* EuLu2O4 (Pnma): r2SCAN per-atom electron population of the occupied Lu(4f) states 14, occupied Lu 4f band centre relative to the VBM -5.10 eV, per-atom electron population of the occupied O(2p) states 4.9, occupied O 2p band centre relative to the VBM -5.43 eV
* Na3Pu3SnS8 (R-3m): r2SCAN per-atom electron population of the occupied Pu(6d) states 2.0, per-atom electron population of the occupied Pu(5f) states 5.2, E_F-referenced center of mass of the occupied Pu 5f partial DOS -0.94 eV, per-atom electron population of the occupied Sn(5s) states 1.2, E_F-referenced center of mass of the occupied Sn 5s partial DOS -8.29 eV, per-atom electron population of the occupied Sn(5p) states 1.9
* CeGeI6 (C2/m): r²SCAN+rVV10 per-atom electron population of the occupied I(5p) states 5.1, occupied I 5p band centre relative to the VBM -1.59 eV
* Sr2RhPdSn4 (Amm2): r2SCAN per-atom electron population of the occupied Sn(5p) states 2.9, E_F-referenced center of mass of the occupied Sn 5p partial DOS -2.76 eV
* Ba2Sr5Bi3P2 (I4/mmm): r²SCAN+rVV10 per-atom electron population of the occupied Ba(5p) states 6.0, E_F-referenced center of mass of the occupied Ba 5p partial DOS -13.60 eV, per-atom electron population of the occupied Bi(6s) states 1.9, E_F-referenced center of mass of the occupied Bi 6s partial DOS -9.38 eV, per-atom electron population of the occupied Bi(6p) states 4.7, E_F-referenced center of mass of the occupied Bi 6p partial DOS -0.73 eV
* Ge(SO4)2 (R3): r2SCAN per-atom electron population of the occupied Ge(4s) states 0.6, occupied Ge 4s band centre relative to the VBM -10.47 eV, per-atom electron population of the occupied Ge(4p) states 1.1, occupied Ge 4p band centre relative to the VBM -7.67 eV, per-atom electron population of the occupied S(3p) states 1.3, occupied S 3p band centre relative to the VBM -6.26 eV
* C17H13N3O6 (P-1): r²SCAN+rVV10 per-atom electron population of the occupied N(2p) states 1.8, occupied N 2p band centre relative to the VBM -8.34 eV
* ZrInAl2 (P4/mmm): r2SCAN per-atom electron population of the occupied Zr(4d) states 3.5, E_F-referenced center of mass of the occupied Zr 4d partial DOS -2.66 eV, per-atom electron population of the occupied In(5s) states 1.0, E_F-referenced center of mass of the occupied In 5s partial DOS -6.90 eV, per-atom electron population of the occupied In(5p) states 2.1, E_F-referenced center of mass of the occupied In 5p partial DOS -4.21 eV
* Ra2CuScO4 (P4/mmm): r2SCAN per-atom electron population of the occupied Cu(3d) states 9.5, occupied Cu 3d band centre relative to the VBM -1.73 eV, per-atom electron population of the occupied Sc(3d) states 1.3, occupied Sc 3d band centre relative to the VBM -2.71 eV, per-atom electron population of the occupied O(2p) states 5.2, occupied O 2p band centre relative to the VBM -2.26 eV
* Pa2MoSi2 (P4/mbm): r2SCAN per-atom electron population of the occupied Pa(6d) states 3.2, E_F-referenced center of mass of the occupied Pa 6d partial DOS -2.80 eV, per-atom electron population of the occupied Pa(5f) states 1.6, E_F-referenced center of mass of the occupied Pa 5f partial DOS -1.22 eV, per-atom electron population of the occupied Mo(4d) states 5.2, E_F-referenced center of mass of the occupied Mo 4d partial DOS -1.73 eV
* Tl2PaPuS4 (P2/m): r²SCAN+rVV10 per-atom electron population of the occupied Tl(6s) states 1.9, E_F-referenced center of mass of the occupied Tl 6s partial DOS -5.87 eV, per-atom electron population of the occupied Tl(6p) states 0.9, per-atom electron population of the occupied Pa(6d) states 2.4, per-atom electron population of the occupied Pa(5f) states 1.8, E_F-referenced center of mass of the occupied Pa 5f partial DOS -1.34 eV
* Fe2ZrGa (Pmma): r2SCAN per-atom electron population of the occupied Fe(3d) states 6.8, E_F-referenced center of mass of the occupied Fe 3d partial DOS -2.48 eV, per-atom electron population of the occupied Zr(4d) states 3.1, E_F-referenced center of mass of the occupied Zr 4d partial DOS -2.18 eV, per-atom electron population of the occupied Ga(4s) states 1.2, E_F-referenced center of mass of the occupied Ga 4s partial DOS -7.00 eV
* Pd4SnSb12 (Im-3): r²SCAN+rVV10 per-atom electron population of the occupied Sb(5s) states 1.8, E_F-referenced center of mass of the occupied Sb 5s partial DOS -9.52 eV, per-atom electron population of the occupied Sb(5p) states 3.2, E_F-referenced center of mass of the occupied Sb 5p partial DOS -3.51 eV
* Ba4Zn3Bi8 (P-4m2): r²SCAN+rVV10 per-atom electron population of the occupied Bi(6p) states 4.0, E_F-referenced center of mass of the occupied Bi 6p partial DOS -1.90 eV
* Sc8AgTe3 (Pm): r2SCAN per-atom electron population of the occupied Sc(3d) states 1.9, E_F-referenced center of mass of the occupied Sc 3d partial DOS -1.38 eV, per-atom electron population of the occupied Ag(4d) states 9.7, E_F-referenced center of mass of the occupied Ag 4d partial DOS -5.45 eV, per-atom electron population of the occupied Te(5s) states 1.7, E_F-referenced center of mass of the occupied Te 5s partial DOS -12.66 eV
* Y3MgRu (Fmmm): r2SCAN per-atom electron population of the occupied Y(4d) states 2.1, E_F-referenced center of mass of the occupied Y 4d partial DOS -1.53 eV, per-atom electron population of the occupied Ru(4d) states 7.5, E_F-referenced center of mass of the occupied Ru 4d partial DOS -2.00 eV
* LaY2Si4 (Immm): r2SCAN per-atom electron population of the occupied Si(3p) states 2.9, E_F-referenced center of mass of the occupied Si 3p partial DOS -3.49 eV
* NiCoP2O7 (C2): r²SCAN+U per-atom electron population of the occupied O(2p) states 5.1, occupied O 2p band centre relative to the VBM -3.63 eV
* Fe2NiPdN (P4/mmm): r2SCAN per-atom electron population of the occupied Fe(3d) states 6.5, E_F-referenced center of mass of the occupied Fe 3d partial DOS -3.46 eV, per-atom electron population of the occupied Ni(3d) states 8.7, E_F-referenced center of mass of the occupied Ni 3d partial DOS -1.97 eV, per-atom electron population of the occupied Pd(4d) states 9.4, E_F-referenced center of mass of the occupied Pd 4d partial DOS -3.37 eV
* BaCu6Al12 (R-3m): r2SCAN per-atom electron population of the occupied Ba(5p) states 6.0, E_F-referenced center of mass of the occupied Ba 5p partial DOS -14.16 eV, per-atom electron population of the occupied Cu(3d) states 9.7, E_F-referenced center of mass of the occupied Cu 3d partial DOS -4.33 eV, per-atom electron population of the occupied Al(3p) states 2.4, E_F-referenced center of mass of the occupied Al 3p partial DOS -4.04 eV
* Ce4C2IBr4 (C2/m): r²SCAN+rVV10 per-atom electron population of the occupied Ce(5d) states 1.9, E_F-referenced center of mass of the occupied Ce 5d partial DOS -3.56 eV, per-atom electron population of the occupied Ce(4f) states 1.2, E_F-referenced center of mass of the occupied Ce 4f partial DOS -0.55 eV, per-atom electron population of the occupied C(2p) states 3.0, E_F-referenced center of mass of the occupied C 2p partial DOS -3.80 eV
* SrRhPdSn2 (P4/nmm): r2SCAN per-atom electron population of the occupied Rh(4d) states 8.5, E_F-referenced center of mass of the occupied Rh 4d partial DOS -2.38 eV, per-atom electron population of the occupied Pd(4d) states 9.4, E_F-referenced center of mass of the occupied Pd 4d partial DOS -3.29 eV, per-atom electron population of the occupied Sn(5s) states 1.5, E_F-referenced center of mass of the occupied Sn 5s partial DOS -7.60 eV
* YbCu4Ag (F-43m): r2SCAN per-atom electron population of the occupied Yb(5d) states 2.5, E_F-referenced center of mass of the occupied Yb 5d partial DOS -3.36 eV, per-atom electron population of the occupied Yb(4f) states 13.7, E_F-referenced center of mass of the occupied Yb 4f partial DOS -0.36 eV, per-atom electron population of the occupied Cu(3d) states 9.8, E_F-referenced center of mass of the occupied Cu 3d partial DOS -3.17 eV
* NaSeO2 (P2/c): r²SCAN+rVV10 per-atom electron population of the occupied Se(4p) states 2.6, occupied Se 4p band centre relative to the VBM -4.81 eV, per-atom electron population of the occupied O(2p) states 4.9, occupied O 2p band centre relative to the VBM -3.25 eV